formula	space group	functional	result
YbZnSbF	P4/nmm	DFT-PBEsol	cell volume V (Z = 2) 147.7 Å³; volume per atom 18.46 Å³
Ca₃SiO	Imma	MACE-MPA-0+D3(BJ) (machine-learned potential)	unit-cell volume (Z = 4) 414.9 Å³